cubic TmAu (110)/rhombohedral ScBO3 (10-11) Schottky contact by r²SCAN+rVV10 with HSE06 band edges (remark: this method failed a lab check: a barrier's change between two metals on one substrate; 4f levels left out) → Schottky barrier to the conduction band 1.11 eV, Schottky barrier to the valence band 5.21 eV
cubic Laves phase PrMg2 (110)/cubic BAs (110) Schottky contact by r²SCAN+rVV10 with HSE06 band edges (remark: this method failed a lab check: a barrier's change between two metals on one substrate; 4f levels left out) → Schottky barrier to the conduction band 1.33 eV, Schottky barrier to the valence band 0.43 eV
IrSi/Ge (111) stack by r²SCAN with HSE06 band edges → Schottky barrier to the conduction band 0.64 eV, Schottky barrier to the valence band 0.01 eV
tetragonal Sn (110)/rhombohedral BaTiF6 (11-20) Schottky contact by r²SCAN+rVV10 with HSE06 band edges (remark: this method failed a lab check: a barrier's change between two metals on one substrate) → Schottky barrier to the conduction band 0.580 eV, Schottky barrier to the valence band 6.06 eV
YS on 3C-SiC(001) by r²SCAN with HSE06 band edges (remark: this method failed its lab check) → Schottky barrier to the conduction band 0.61 eV, Schottky barrier to the valence band 1.61 eV
tetragonal ZrSiSe (001)/tetragonal CdSnAs2 (110) Schottky contact by r²SCAN+rVV10 with HSE06 band edges (remark: this method failed a lab check: a barrier's change between two metals on one substrate) → Schottky barrier to the conduction band -0.09 eV, Schottky barrier to the valence band 0.28 eV
NiAs on BeTe(001) by r²SCAN with HSE06 band edges (remark: this method failed a lab check: a barrier's change between two contacts on one III–V crystal; this method failed a lab check: a barrier's change between two nitrides or other such compounds on Si or Ge) → Schottky barrier to the conduction band 1.95 eV, Schottky barrier to the valence band 0.457 eV
cubic TiN (100)/orthorhombic P (010) Schottky contact by r²SCAN+rVV10 with HSE06 band edges (remark: this method failed a lab check: a barrier's change between two metals on one substrate) → Schottky barrier to the conduction band 0.121 eV, Schottky barrier to the valence band 0.272 eV
NaCl-type NdS (100)/monoclinic ZrO2 (111) Schottky contact by r²SCAN+rVV10 with HSE06 band edges (remark: this method failed a lab check: a barrier's change between two metals on one substrate; 4f levels left out) → Schottky barrier to the conduction band 0.41 eV, Schottky barrier to the valence band 4.79 eV
Cmcm Nb2B3(010) on P63mc AlN(10-10) by r²SCAN+rVV10 with HSE06 band edges (remark: this method failed a lab check: a barrier's change between two metals on one substrate) → Schottky barrier to the conduction band 2.13 eV, Schottky barrier to the valence band 3.52 eV
TaSe2/monolayer GaTe by r²SCAN+rVV10 with HSE06 band edges (remark: this method failed a lab check: a barrier's change between two contacts, against spectra) → Schottky barrier to the conduction band 1.66 eV, Schottky barrier to the valence band 0.459 eV
PtGe/CdTe (110) stack by r²SCAN with HSE06 band edges (remark: this method failed a lab check: a barrier's change between two contacts on one III–V crystal; this method failed a lab check: a barrier's change between two nitrides or other such compounds on Si or Ge) → Schottky barrier to the conduction band 0.35 eV, Schottky barrier to the valence band 0.89 eV